DFT results

Task: estimate the r²SCAN+rVV10 result for ZnPo in F-43m.
Answer: net magnetic moment 0.0 μB per atom

Q: What does r2SCAN meta-GGA give for PtRh3Mn4 in #166?
A: The net magnetic moment is 0.0 μB per atom.